First-principles data

At the r2SCAN meta-GGA level, ScNb2Rh9 (P4/mmm) shows a shear modulus G of 137 GPa, a Young's modulus (Y) of 345 GPa, a Poisson's ratio of 0.26, a ρ_calc of 11 g/cc, a hydrostatic bulk modulus of 244 GPa and a universal anisotropy index A^U of 0.36.
According to r2SCAN meta-GGA, Bi2Cu(SeO3)4 (P2_1/c, #14) has a shear modulus G of 20 GPa and a Young's modulus (Y) of 52 GPa.
At the r2SCAN meta-GGA level, FeRu3Ga2 (P4/mmm, #123) shows a shear modulus G of 110 GPa, a Young's modulus (Y) of 285 GPa, a Poisson's ratio of 0.29, a ρ_calc of 10.4 g/cc, a hydrostatic bulk modulus of 230 GPa and a universal anisotropy index A^U of 0.40.
According to r2SCAN+rVV10, Pb2WO5 (Cc, #9) has a shear modulus G of 30 GPa and a Young's modulus (Y) of 78 GPa.
According to r2SCAN meta-GGA, Mn2VS4 (P-1, #2) has a shear modulus G of 40.6 GPa, a Young's modulus (Y) of 101 GPa, a Poisson's ratio of 0.25, a ρ_calc of 3.92 g/cc, a hydrostatic bulk modulus of 62.9 GPa and a universal anisotropy index A^U of 0.66.
According to r2SCAN meta-GGA, ZrPt5As (P4/mmm, #123) has a shear modulus G of 52.5 GPa, a Young's modulus (Y) of 145 GPa, a Poisson's ratio of 0.38, a ρ_calc of 16.3 g/cc, a hydrostatic bulk modulus of 202 GPa and a universal anisotropy index A^U of 0.45.
According to r2SCAN meta-GGA, Y2Fe (Pnma, #62) has a shear modulus G of 25 GPa and a Young's modulus (Y) of 64 GPa.
According to DFT (PBEsol), Ho3Sc2S7 (Cm, #8) has a shear modulus G of 46 GPa and a Young's modulus (Y) of 118 GPa.